Sc6FeBi2 (space group P-62m) / r2SCAN / incompressibility: 69 GPa
orthorhombic LaMoO3 (space group #62) / r2SCAN / shear modulus: 65 GPa / elastic modulus (E): 173 GPa
Nb4Mn5Ge3 (space group C2/m) / r2SCAN / incompressibility: 137 GPa
NbW5Mo4 (space group P4/mmm) / r2SCAN / ΔHf: -0.02 eV atom⁻¹
monoclinic GeMnSnTe4 (space group #8) / HSE06 / largest single-site spin moment (m_max): 4.324 μB
hexagonal Ba3HfIr2O9 (space group #194) / r2SCAN / Hf quadrupolar asymmetry parameter ηQ: 0.00
wurtzite AlN (space group P63mc), Ge on Al's site next to Y on Al's site / r2SCAN / lowest calculated energy vs. the NN pair (charge +1, separation 4.37 Å): 0.02 eV
orthorhombic CaGa2S4 (calcium thiogallate) (space group #70), (0 0 1) surface plane, outermost layer a half layer of Ca, subsurface S, Ga2S2, S, Ca and S, from the bulk band edges / HSE06 / surface electron affinity χ: 1.41 eV
Li2MnCl4 (space group Imma) / r2SCAN+U / separation of the two highest valence bands in the VBM spin channel: 0.00 eV
orthorhombic Mo3Nb2Ta (space group #65) / PBEsol / ΔHf: -0.09 eV atom⁻¹
monoclinic ordered Ba2.5Sr0.5Ga2 (space group #12) / r2SCAN / Bader partial charge averaged over Ba sites: 0.80 e / Bader partial charge averaged over Sr sites: 1.25 e / Bader partial charge averaged over Ga sites: -1.25 e
diamond-cubic germanium, Co_i diffusion, q = +1, unpaired electrons: 2 / RPA+ on HSE06's orbitals (remark: The search reached its limit of time before it had tried every likely hop, so a lower path is likelier than usual; The program warned of gap_may_close) / migration energy for three-dimensional diffusion: 0.41 eV